Computed values

Compound & Symmetry & Theory & Remark & Result \\
\hline
Sc$_9$Al$_3$N$_2$ & P4/mmm & DFT (r2SCAN) & the magnetic order is undecided & net magnetic moment 0.00 μB per formula unit \\
YNb$_2$Al$_4$ & I4/mmm & DFT (r2SCAN) & - & total magnetic moment per formula unit 0.00 μB \\
Na$_4$Li$_8$Sn$_3$Sb & Pm$\bar{3}$m & DFT (r2SCAN) & - & magnetic moment 0.00 μB/formula unit \\
CaSiB2O6 & P1 & hybrid DFT (HSE06) & - & total magnetic moment 0.00 μB/formula unit \\
V2O3 & P-1 & r2SCAN+U & - & magnetic moment 0.00 μB/formula unit \\
CuMgSi$_2$O$_6$ & P2$_1$/c & DFT (r2SCAN) & - & net moment 0.00 μB/formula unit \\
KCa$_6$O$_6$(O$_2$) & P4/nmm & r2SCAN+U & the magnetic order is undecided & magnetic moment 1.00 μB/formula unit \\
Ca2NiAsN & P4/mmm & DFT (r2SCAN) & - & total magnetic moment per formula unit 0.1 μ_B \\